Computed values

## Si3GeN4SeO in P1
DFT-PBEsol results
unit-cell volume (Z = 1): 130.6 Å³

## BaAuCd3 in I4mm
DFT (LDA) results
unit-cell volume (10 atoms): 250.9 Å³

## Co3Cu5 in P4/mmm
EAM (force field) results
unit-cell volume: 92.45 Å³
number of atoms in the cell: 8

## ScV3Ru4 in P4/mmm
HSEsol results
unit-cell volume (Z = 1): 107.5 Å³
volume per atom: 13.44 Å³

## TiGe in P63/mmc
DFT (LDA) results
unit-cell volume (Z = 2): 81.44 Å³
volume per atom: 20.36 Å³

## Sr19In9N9 in C2/m
r2SCAN+rVV10 results
unit-cell volume: 3958 Å³
number of formula units Z: 4

## TaWCr2P4 in Amm2
DFT-PBEsol results
unit-cell volume (Z = 2): 215.1 Å³

## Hg2CdTe3 in C2
DFT (LDA) results
unit-cell volume: 349.8 Å³
number of atoms in the cell: 12

## CuInSeS in Pmm2
DFT-r2SCAN results
unit-cell volume (4 atoms): 91.36 Å³

## MgCu5 in R32
DFT-r2SCAN results
unit-cell volume (hexagonal axes, Z = 3): 223.0 Å³

## Mg3Ni3MnO8 in R-3m
r2SCAN+U results
unit-cell volume (hexagonal axes): 437.0 Å³
number of formula units Z: 3

## Co3Al3Si4 in Im-3m
DFT-PBE results
unit-cell volume: 532.8 Å³
number of formula units Z: 4

## Ni2Be2Si in I4/mmm
DFT-r2SCAN results
unit-cell volume (Z = 2): 94.60 Å³
volume per atom: 9.460 Å³

## Ag3Ga2Te5 in C2
DFT-r2SCAN results
unit-cell volume (Z = 2): 614.8 Å³
volume per atom: 30.74 Å³

## Mn5VO8 in F-43m
DFT-r2SCAN results
unit-cell volume (Z = 4): 614.3 Å³
volume per atom: 10.97 Å³

## TaVC2 in P-6m2
DFT (LDA) results
unit-cell volume: 40.06 Å³
number of formula units Z: 1

## Zn2AsBr in R3m
PET-OMat-S (machine-learned potential) results
remark: doubtful: it relaxed to a cell whose proportions differ from the given one's by over 8%
unit-cell volume (hexagonal axes): 343.0 Å³
number of formula units Z: 3

## Fe2GaSi in P4/mmm
DFT-r2SCAN results
unit-cell volume (Z = 1): 43.48 Å³

## CuNb2Sb3 in P-4m2
SCAN+rVV10 results
unit-cell volume: 116.1 Å³
number of formula units Z: 1
volume per atom: 19.35 Å³

## ordered TaW0.25Mo0.75 in C2/m
DFT-PBEsol results
unit-cell volume: 522.2 Å³
number of atoms in the cell: 32
volume per atom: 16.32 Å³

## MgGeTeO6 in P312
DFT-r2SCAN results
unit-cell volume: 97.29 Å³
number of formula units Z: 1
volume per atom: 10.81 Å³

## rock-salt ScN in Fm-3m
SCAN results
unit-cell volume (Z = 4): 90.74 Å³

## Sn2GeSiO8 in I-4
DFT-PBEsol results
unit-cell volume: 242.1 Å³
number of formula units Z: 2
volume per atom: 10.09 Å³

## CrTeO6 in P4mm
DFT-PBEsol results
unit-cell volume: 103.1 Å³
number of atoms in the cell: 8
volume per atom: 12.88 Å³